orthorhombic GeTeSe (Immm)
functional: r2SCAN+rVV10
CIE L*: 63
a* value: -2
b* (CIELAB color): 0.00
C* value in CIELAB color space: 2

cubic copper tantalum selenide (110)/tetragonal AgYTe2 (100)
functional: r2SCAN+rVV10
closest atomic contact across the interface: 2.50 Å

R-3m As(0001) on Pnma Ca2Sn(101)
functional: r2SCAN+rVV10 with HSE06 band edges
remark: this method failed a lab check: a barrier's change between two metals on one substrate
Schottky barrier height for electrons: 0.45 eV
Schottky barrier height for holes: -0.07 eV

NaCl-type strontium monoselenide(210), top layer a half-occupied layer of SrSe, then SrSe
functional: r2SCAN+rVV10
E − E_VBM of occupied surface states: 0.25 eV
scalar surface stress ½ Tr f (positive if tensile): 0.5 N/m

Fe3Ge (Pm-3m), Co substituting for Fe, 1 in 24
functional: DFT (r2SCAN)
substitution energy: 0.08 eV

amorphous Zr–Al–O (18.2 at.% Zr, 18.2 at.% Al and 63.6 at.% O), Na_i
functional: hybrid DFT (HSE06)
remark: this method failed its lab check; a learned potential made the glass; the carrier often lies away from the defect
standard deviation over sites of the +1/0 transition level above the valence band edge: 0.21 eV

monoclinic Ag3Au2 (P2/m)
functional: DFT (LDA)
heat of formation: -0.04 eV atom⁻¹

monoclinic Au2MgF8 (P21/c), mobile holes (h⁺)
functional: HSE06+SOC
remark: The holes are so heavy that they may hop rather than move in bands, which the calculation assumes
Seebeck coefficient S at T = 300 K and doping concentration 1e+18 cm⁻³: 790 μV K⁻¹
Seebeck coefficient S at T = 300 K and doping concentration 1e+19 cm⁻³: 592 μV K⁻¹
Seebeck coefficient S at T = 300 K and doping concentration 1e+20 cm⁻³: 393 μV K⁻¹
Seebeck coefficient S at T = 300 K and doping concentration 1e+21 cm⁻³: 195 μV K⁻¹

LaCo4B (P6/mmm), (0001) surface, ending in LaCo2 over 3 Co
functional: DFT (r2SCAN)
E_vac − EF: 3.15 eV

monoclinic Sn4Ni3 (C2/m), evaluated at temperature T = 600 K
functional: DFT (r2SCAN)
force from third-order IFCs as % of that from second-order IFCs at classical thermal displacements: 29
percentage share of four-phonon interactions in the scattering of heat-conducting phonons: 11
coherence contribution to lattice thermal conductivity in percent: 11

amorphous As0.1Sb0.24Te0.58Se0.08
functional: r2SCAN+rVV10
remark: a learned potential made the glass; this method failed its lab check; its conductivities tend to be low
AF thermal conductivity at 100 K: 0.138 W/mK
AF thermal conductivity at 150 K: 0.143 W/mK
AF thermal conductivity at 200 K: 0.145 W/mK
AF thermal conductivity at 250 K: 0.146 W/mK
AF thermal conductivity at 400 K: 0.147 W/mK
AF thermal conductivity at 500 K: 0.148 W/mK

orthorhombic Pt2BaGe (Pmmn)
functional: DFT (r2SCAN)
400–700 nm absorption cross section per volume of a sphere in water in the small-particle limit: 21 μm²/μm³
700–1350 nm absorption cross section per volume of a sphere in water in the small-particle limit: 4.2 μm²/μm³

monoclinic Al2Mg2CaN4 (Cm)
functional: DFT (PBEsol)
lowest zone-center optical phonon frequency (negative if imaginary): 123.1 cm-1
mean clamped-ion dielectric constant: 5.290
n_avg (long-wavelength limit, mean over directions): 2.300

hexagonal In3MnY3Ge2 (P-62m)
functional: DFT (r2SCAN)
Fermi-level density of states: 0.47 per eV per atom

trigonal Gd2GeI2 (P-3m1), evaluated at temperature T = 300 K
functional: r2SCAN+rVV10
median mean free path (MFP) of heat-conducting phonons: 38 nm
median speed of heat-carrying phonons: 1.7 km/s
thermal-conductivity-weighted median phonon lifetime: 23 ps

LaAg3Cl6 (R-3)
functional: r2SCAN+rVV10
electron density-of-states effective mass: 0.49 m₀
effective density of states at the conduction band edge at 300 K: 8.7e+18 cm^-3
energy offset of the second conduction band from the first: 0.18 eV
hole effective mass mp*: 7.3 m₀
hole density-of-states effective mass: 16 m₀
effective density of states at the valence band edge at 300 K: 1.6e+21 cm^-3